r2SCAN predicts that the CuNi2Ti (001) surface (Pmmn) (slab thickness = 8.7 Å) has a density of states within about 0.2 eV of the Fermi energy of 0.637 states/eV per atom.
PBEsol predicts that Pb2Si5C (Cmm2) (on the lattice of Sn2Si5C) has a density of states within about 0.2 eV of the Fermi energy of 0.260 states/eV per atom.
r2SCAN predicts that NbWMo2 (P4/mmm) has a density of states within about 0.2 eV of the Fermi energy of 0.458 states/eV per atom, an average band velocity magnitude at EF of 7.518 10⁵ m/s, a modulus of rigidity (Hill average) of 115.6 GPa, an aggregate Young's modulus Y (VRH) of 302.1 GPa, a C11 of 407.7 GPa and a C12 of 218.7 GPa.
PBEsol predicts that PdWZr6 (I4/mmm) (using the Nb6WPd cell parameters) has a density of states within about 0.2 eV of the Fermi energy of 1.173 states/eV per atom, a modulus of rigidity (Hill average) of 34.41 GPa, an aggregate Young's modulus Y (VRH) of 97.74 GPa, a C11 of 281.3 GPa, a C12 of 162.5 GPa and a C13 of 178.8 GPa.